DFT results

Compound	Symmetry	Functional	Remark	Result
monoclinic Ga3 Mg6 Pd1	#11	DFT (r2SCAN)	-	average net Bader charge per Mg atom 1.47 e; average net Bader charge per Pd atom -2.75 e; average net Bader charge per Ga atom -2.02 e
monoclinic Ca1 Cd1 Cl2 O2 Pb1	#8	r2SCAN shifted to the HSE06 gap	-	static refractive index n(0) 1.97; ε∞ 3.89; index of refraction n for 589 nm light 2.03; Δn(λ → ∞) 0.054; birefringence at 589 nm 0.058; Abbe's number 24
trigonal Ag2 Ca1 S2	#164	r2SCAN with spin–orbit coupling	-	undoped Seebeck coefficient at 900 K -444 μV/K
triclinic C₇H₁₅ClN₂O₄	#1	r2SCAN+rVV10	-	me* 0.79 m_0
orthorhombic Hg1 S3 Zn2	#43	DFT (r2SCAN)	signs depend on the cell's orientation	electro-optic coefficient r13 5.88 pm/V; electro-optic coefficient r23 -5.60 pm/V; electro-optic coefficient r51 4.64 pm/V; electro-optic coefficient r42 -4.51 pm/V; electro-optic coefficient r33 -0.13 pm/V
rhombohedral Ba1 Bi1 Ca1 O6 P1	#146	MACE-MPA-0+D3(BJ) (machine-learned potential)	-	softest optical mode frequency at q = 0 (negative if unstable) 124.3 cm^-1
triclinic Bi1 O12 Sc2 Y5	#1	SevenNet-0 (machine-learned potential)	-	ΔHf -3.30 eV/atom
rhombohedral I8 K3 Sr1 Tl3	#166	r2SCAN+rVV10	-	K 3p electron count per atom (filled states) 6.0; occupied K 3p band center relative to the valence band maximum -12.80 eV; Tl 6s electron count per atom (filled states) 2.0; occupied Tl 6s band center relative to the valence band maximum -3.66 eV; Tl 6p electron count per atom (filled states) 0.9; I 5p electron count per atom (filled states) 5.6